Simulation summary

Rh2B (space group #62) by r2SCAN meta-GGA => *CO adsorption energy ΔE from r2SCAN -2.265 eV